First-principles data

According to r²SCAN+rVV10, Ba8As4OF2 [I4/mmm, tetragonal] has a field gradient Vzz (O) of 6.15 ×10²¹ V/m², a field gradient's asymmetry (O) of 0.00, a quadrupole coupling size (O) of 3.81 MHz, a highest NQR line (O) of 1.14 MHz, a field gradient Vzz (F) of -2.24 ×10²¹ V/m² and a field gradient's asymmetry (F) of 0.00. According to DFT-HSE06, SrLuF5 [Immm, orthorhombic] (lattice parameters set to SrScF5 values) has a calculated smallest direct gap of 8.304 eV. According to GW (G0W0@r²SCAN), TiP2O7 [Pa-3] has a calculated band gap of 5.48 eV. At the r²SCAN+rVV10 level, NaLaSeS [R3m, rhombohedral] shows a band centre from the valence band top (filled shells, S 3p) of -1.39 eV.